Simulation summary

Mobile holes (h⁺) in tetragonal NbSiSb (space group P4/nmm) was studied in HSE06 + spin-orbit coupling, where its thermopower S with 1e+18 carriers/cm³ at 900 K equals -13 uV/K, its thermopower S with 1e+19 carriers/cm³ at 900 K equals -12 uV/K, its thermopower S with 1e+20 carriers/cm³ at 900 K equals -12 uV/K and its thermopower S with 1e+21 carriers/cm³ at 900 K equals 0 uV/K.
Within HSE06 + spin-orbit coupling, mobile holes (h⁺) in monoclinic ZnAl2Se2S2 (space group C2) is found to have a thermopower S with 1e+18 carriers/cm³ at 900 K of 755 uV/K, a thermopower S with 1e+19 carriers/cm³ at 900 K of 557 uV/K, a thermopower S with 1e+20 carriers/cm³ at 900 K of 359 uV/K and a thermopower S with 1e+21 carriers/cm³ at 900 K of 163 uV/K.
Within r2SCAN + spin-orbit coupling, mobile holes (h⁺) in trigonal Sr2(CN2)F2 (space group P-3m1) (remark: The holes are so heavy that they may hop rather than move in bands, which the calculation assumes) is found to have a thermopower S with 1e+18 carriers/cm³ at 900 K of 905 uV/K, a thermopower S with 1e+19 carriers/cm³ at 900 K of 707 uV/K, a thermopower S with 1e+20 carriers/cm³ at 900 K of 508 uV/K and a thermopower S with 1e+21 carriers/cm³ at 900 K of 308 uV/K.
Within HSE06 + spin-orbit coupling, electrons in CaAl2O(BO3)2 (space group R-3c) is found to have a thermopower S with 1e+18 carriers/cm³ at 900 K of -555 uV/K, a thermopower S with 1e+19 carriers/cm³ at 900 K of -358 uV/K and a thermopower S with 1e+20 carriers/cm³ at 900 K of -171 uV/K.
Within HSE06 + spin-orbit coupling, mobile holes (h⁺) in rhombohedral LuCuO2 (space group R-3m) is found to have a thermopower S with 1e+18 carriers/cm³ at 900 K of 874 uV/K, a thermopower S with 1e+19 carriers/cm³ at 900 K of 676 uV/K, a thermopower S with 1e+20 carriers/cm³ at 900 K of 477 uV/K and a thermopower S with 1e+21 carriers/cm³ at 900 K of 278 uV/K.
Mobile holes (h⁺) in orthorhombic BaCaPb (space group Pnma) was studied in r2SCAN + spin-orbit coupling (remark: The undoped crystal's own electrons and holes change the coefficient by 10 μV/K or more up to 10¹⁹ per cm³ at 600 K and up to 10²⁰ at 900 K, and the second set's often at heavier doping and lower temperature too. Those values, of which some even have their sign reversed, hang on the gap, and on giving electrons and holes the same relaxation time. r2SCAN usually makes a gap too narrow), where its thermopower S with 1e+18 carriers/cm³ at 900 K equals -93 uV/K, its thermopower S with 1e+19 carriers/cm³ at 900 K equals -37 uV/K, its thermopower S with 1e+20 carriers/cm³ at 900 K equals 216 uV/K and its thermopower S with 1e+21 carriers/cm³ at 900 K equals 99 uV/K.
Within HSE06 + spin-orbit coupling, electron transport in monoclinic GeSiS3 (space group P21/c) is found to have a thermopower S with 1e+18 carriers/cm³ at 900 K of -580 uV/K, a thermopower S with 1e+19 carriers/cm³ at 900 K of -383 uV/K, a thermopower S with 1e+20 carriers/cm³ at 900 K of -197 uV/K and a thermopower S with 1e+21 carriers/cm³ at 900 K of -63 uV/K.
Electron transport in orthorhombic Na2CuP (space group Cmcm) was studied in HSE06 + spin-orbit coupling, where its thermopower S with 1e+18 carriers/cm³ at 900 K equals -587 uV/K, its thermopower S with 1e+19 carriers/cm³ at 900 K equals -392 uV/K, its thermopower S with 1e+20 carriers/cm³ at 900 K equals -216 uV/K and its thermopower S with 1e+21 carriers/cm³ at 900 K equals -86 uV/K.